Within DFT (LDA), hexagonal-diamond Ge (space group P63/mmc) is found to have a volume of the unit cell (4 atoms) of 91.04 Å³.
Within SCAN, PbSnSeTe (space group P4/mmm) is found to have a volume of the unit cell (Z = 1) of 123.4 Å³.